Computed values

As₄FO₆Rb (space group P6/mmm, no. 191) / HSE06 / computed E_g^dir: 4.83 eV / computed E_g^SOC: 4.66 eV